Simulation summary

formula & symmetry & functional & result \\
\hline
cubic Th$_2$C & Fd$\bar{3}$m & DFT (r2SCAN) & cell volume V (48 atoms) 1201 Å³ \\
rhombohedral In$_5$Ga$_2$P$_7$ & R3m & DFT (PBEsol) & cell volume V (hexagonal axes) 1003 Å³; number of formula units Z 3 \\
trigonal Gd$_2$UO$_6$ & P$\bar{3}$m1 & DFT (r2SCAN) & cell volume V (9 atoms) 118.5 Å³ \\
La3Ag2NiGa2Sn & Amm2 & MACE-MPA-0 (machine-learned potential) & cell volume V 422.3 Å³; number of atoms in the cell 18 \\
hexagonal LaNiAl & P$\bar{6}$2m & MACE-MPA-0 (machine-learned potential) & cell volume V 181.4 Å³; number of formula units Z 3 \\
hexagonal Nb$_4$ZnGeC$_2$ & P$\bar{6}$m2 & DFT (r2SCAN) & cell volume V (8 atoms) 115.7 Å³ \\
hexagonal Y$_3$Mg$_3$PtZn$_2$ & P$\bar{6}$2m & DFT (r2SCAN) & cell volume V 201.1 Å³; number of formula units Z 1 \\
Na5Tl2Cl7 & Cmmm & r2SCAN+rVV10 & cell volume V (Z = 2) 684.3 Å³ \\